According to r2SCAN with HSE06 band edges, a fluorine atom occupying an oxygen lattice site (F_O) in monoclinic TaLi5O5 [C2/m] (4i site at (0.16, 0, 0.82)) (remark: further charges may be stable) has an emission width at 300 K (hole capture at charge 0) of 0.74 eV.

At the r2SCAN+rVV10 with HSE06 band edges level, a chlorine atom occupying a sulfur lattice site (Cl_S) in trigonal RhSF [P3m1] shows an emission width at 300 K (hole capture at charge 0) of 0.41 eV.

According to HSE, Ta on Mg's site in MgZn7Se8 [F-43m] (remark: further charges may be stable) has an emission width at 300 K (electron capture at charge +2) of 0.28 eV.

According to r2SCAN with HSE06 band edges, a native oxygen interstitial (O_i) in monoclinic PdZnLa2O6 [P2_1/c] (remark: further charges may be stable) has an emission width at 300 K (hole capture at charge -2) of 0.63 eV.

At the r2SCAN with HSE06 band edges level, an aluminum atom occupying a silicon lattice site (Al_Si) in monoclinic La2Si2O7 (lanthanum disilicate) [C2/m] shows an emission width at 300 K (electron capture at charge 0) of 0.67 eV.

At the HSE level, an oxygen atom occupying a fluorine lattice site (O_F) in α-aluminum fluoride [R-3c] shows an emission width at 300 K (electron capture at charge 0) of 0.96 eV.

According to r2SCAN with HSE06 band edges, a missing aluminum atom (v_Al) in kyanite (Al2SiO5) [P-1] (2i site at (0.04, 0.32, 0.3)) (remark: further charges may be stable) has an emission width at 300 K (electron capture at charge -2) of 0.84 eV.

At the r2SCAN+rVV10 with HSE06 band edges level, Dy on Ge's site in GeSeS [P21/c] shows an emission width at 300 K (electron capture at charge 0) of 0.49 eV.

According to r2SCAN with HSE06 band edges, a lithium atom occupying a zinc lattice site (Li_Zn) in monoclinic ZnMg2S3 [Cc] (remark: further charges may be stable) has an emission width at 300 K (electron capture at charge 0) of 0.47 eV.

At the HSE level, a missing oxygen atom (v_O) in orthorhombic HfO2 (hafnium oxide) [Pca2_1] (4a site at (0.13, 0.43, 0.36)) shows an emission width at 300 K (hole capture at charge +1) of 0.67 eV.

According to r2SCAN+rVV10 with HSE06 band edges, a sodium atom occupying a barium lattice site (Na_Ba) in monoclinic Ba3P2Se8 [P2_1/c] (atomic position 4e: 0.42, 0.52, 0.33) has an emission width at 300 K (electron capture at charge 0) of 0.50 eV.

According to r2SCAN with HSE06 band edges, Sr on Ag's site in Ag2VO2(AsO4) [P-1] (site 2i at 0.31 0.6 0.65) (remark: further charges may be stable) has an emission width at 300 K (hole capture at charge 0) of 0.53 eV.

At the r2SCAN with HSE06 band edges level, S vacancy in Ca2P2S6 [P21/c] (site 4e at 0.27 0.69 0.95) (remark: further charges may be stable) shows an emission width at 300 K (electron capture at charge +1) of 0.55 eV.

According to r2SCAN with HSE06 band edges, a nitrogen atom occupying an oxygen lattice site (N_O) in orthorhombic SrTeO4 (strontium tellurate) [Pbcn] (Wyckoff 8d, x = 0.19, y = 0.46, z = 0.57) has an emission width at 300 K (hole capture at charge -1) of 0.64 eV.

According to r2SCAN with HSE06 band edges, an interstitial hydrogen atom (H_i) in double perovskite CaBa2TeO6 has an emission width at 300 K (hole capture at charge -1) of 0.76 eV.

According to r2SCAN+rVV10 with HSE06 band edges, I on Se's site in Ga2TeSe4 [I4/m] (remark: further charges may be stable) has an emission width at 300 K (hole capture at charge 0) of 0.45 eV.

According to r2SCAN with HSE06 band edges, interstitial Mo in diamond-cubic Ge [Fd-3m] has an emission width at 300 K (electron capture at charge +1) of 0.16 eV.

At the r2SCAN with HSE06 band edges level, an aluminum atom occupying a germanium lattice site (Al_Ge) in trigonal ordered Ge0.75Si0.25O2 [P3_221] (3a position, fractional coordinates 0.27, 0, 2/3) (remark: further charges may be stable) shows an emission width at 300 K (electron capture at charge 0) of 0.81 eV.

At the r2SCAN with HSE06 band edges level, a missing zinc atom (Va_Zn) in brannerite-type zinc metavanadate shows an emission width at 300 K (electron capture at charge +3) of 0.73 eV.

According to r2SCAN+rVV10 with HSE06 band edges, Sb vacancy in Al4Sb3As [P-43m] (remark: further charges may be stable) has an emission width at 300 K (electron capture at charge +1) of 0.35 eV.

According to HSE, a native oxygen interstitial (O_i) in cubic Sc3YO6 [Ia-3] has an emission width at 300 K (electron capture at charge +1) of 0.90 eV.

According to r2SCAN+rVV10 with HSE06 band edges, N on S's site in NbS3 [P21/c] (site 4e at 0.13 0.07 0.92) has an emission width at 300 K (hole capture at charge -1) of 0.33 eV.

According to r2SCAN with HSE06 band edges, a native oxygen interstitial (O_i) in monoclinic CaAl2O4 (monocalcium aluminate) [P2_1/m] (remark: further charges may be stable) has an emission width at 300 K (hole capture at charge -2) of 0.75 eV.

At the r2SCAN+rVV10 with HSE06 band edges level, a missing zinc atom (v_Zn) in tetragonal Zn2CdMgSe4 [I-42m] (remark: further charges may be stable) shows an emission width at 300 K (electron capture at charge -1) of 0.39 eV.